Calculated properties

r²SCAN+rVV10 predicts that Janus SnSeS (space group P3m1) has a heat capacity C_v at 50 K of 21.0 J/(mol K), a heat capacity C_v at 100 K of 45.9 J/(mol K), a heat capacity C_v at 200 K of 64.8 J/(mol K), a heat capacity C_v at 298 K of 69.9 J/(mol K), a heat capacity C_v at 600 K of 73.5 J/(mol K) and a heat capacity C_v at 1000 K of 74.4 J/(mol K).
DFT (r2SCAN) gives Zr2PdCu2 (space group P4/mbm) a ΔE_hull of 64 meV per atom, a cohesive energy E_c of 4.97 eV atom⁻¹, a N(E_F) of 0.83 per eV per atom, a γ_bare of 9.75 mJ/(mol K²) and a ρ of 8.27 g/cm³.
PBEsol+DMFT predicts that Mo2W3 (space group R-3m) has an electronic specific heat coefficient C_el/T of 5.840 mJ/(mol K²).
DFT (r2SCAN) gives BiGa2O8Ru (space group Cmmm) a heat capacity C_v at 50 K of 28 J/(mol K), a heat capacity C_v at 100 K of 84 J/(mol K), a heat capacity C_v at 200 K of 174 J/(mol K), a heat capacity C_v at 298 K of 224 J/(mol K), a heat capacity C_v at 600 K of 276 J/(mol K) and a heat capacity C_v at 1000 K of 290 J/(mol K).
PBEsol+DMFT predicts that AlCo5Ti4 (space group P4/mmm) has an electronic specific heat coefficient C_el/T of 41.99 mJ/(mol K²).
r²SCAN+rVV10 predicts that GeSn3Te4 (space group R3m) has a density at 300 K of 6.17 g/cm³, a bulk modulus without zero-point or thermal effects of 36 GPa, a bulk modulus B at 0 K of 36 GPa, a bulk modulus B at 300 K of 34 GPa, an isobaric heat capacity at 300 K of 199.2 J/(mol K) and a specific heat capacity at 300 K of 0.212 kJ/(kg K).
DFT (PBEsol) predicts that AsCd2P3Si2 (space group C2) has a lowest optical phonon frequency at Γ (imaginary shown as negative) of 56.96 cm⁻¹, a linear CTE α_avg (300 K) of 4.621 ×10⁻⁶ K⁻¹, a mode-averaged Grüneisen parameter at T = 300 K of 0.654, a Cp (300 K) of 174.08 J/(mol K) and a 298.15 K entropy of 228.08 J/(mol K).
PBEsol+DMFT predicts that Hf2MoPt (space group Fm-3m) has an electronic specific heat coefficient C_el/T of 3.676 mJ/(mol K²).
PBEsol+DMFT gives LaRhGe (space group C2/m) an electronic specific heat coefficient C_el/T of 3.429 mJ/(mol K²).
PBEsol+DMFT predicts that AgTiSnS4 (space group Imma) has an electronic specific heat coefficient C_el/T of 9.835 mJ/(mol K²).
DFT (r2SCAN) predicts that Ge2PdPt (space group P2_1/m) has a ΔE_hull of 0.0 meV per atom, a cohesive energy E_c of 4.85 eV atom⁻¹, a N(E_F) of 0.26 per eV per atom, a γ_bare of 2.44 mJ/(mol K²), a ρ of 11.37 g/cm³ and a formation enthalpy with spin-orbit coupling of -0.446 eV atom⁻¹.
DFT (r2SCAN) predicts that Ir6MoTi (space group P-6m2) has a ΔE_hull of 0.0 meV per atom, a cohesive energy E_c of 7.22 eV atom⁻¹, a N(E_F) of 0.44 per eV per atom, a γ_bare of 8.24 mJ/(mol K²), a ρ of 18.8 g/cm³ and a formation enthalpy with spin-orbit coupling of -0.583 eV atom⁻¹.
As measured, Na2O7Ti3 (P21/m) has a standard entropy of 233.89 J/(mol K) (298 K). DFT (r2SCAN) predicts that Na2O7Ti3 (space group P2_1/m) has a vibrational contribution to the entropy at 50 K of 14 J/(mol K), a vibrational contribution to the entropy at 100 K of 58 J/(mol K), a vibrational contribution to the entropy at 200 K of 155 J/(mol K), a vibrational contribution to the entropy at 298 K of 238 J/(mol K), a vibrational contribution to the entropy at 600 K of 416 J/(mol K) and a vibrational contribution to the entropy at 1000 K of 562 J/(mol K).
PBEsol+DMFT gives Hf2Pt2Co2ZnGa (space group P-4m2) (+2.25% uniaxial strain along [110], other dimensions held) an electronic specific heat coefficient C_el/T of 53.248 mJ/(mol K²).
DFT (r2SCAN) predicts that Cd2OSe (space group Pnma) has a vibrational contribution to the entropy at 50 K of 28.8 J/(mol K), a vibrational contribution to the entropy at 100 K of 64.8 J/(mol K), a vibrational contribution to the entropy at 200 K of 116.8 J/(mol K), a vibrational contribution to the entropy at 298 K of 152.0 J/(mol K), a vibrational contribution to the entropy at 600 K of 218.4 J/(mol K) and a vibrational contribution to the entropy at 1000 K of 268.4 J/(mol K).
DFT (r2SCAN) predicts that B2CRh2Th (space group I4/mmm) has a ΔE_hull of 0.0 meV per atom, a cohesive energy E_c of 6.88 eV atom⁻¹, a N(E_F) of 0.17 per eV per atom, a γ_bare of 2.40 mJ/(mol K²), a ρ of 10.26 g/cm³ and a formation enthalpy with spin-orbit coupling of -0.741 eV atom⁻¹.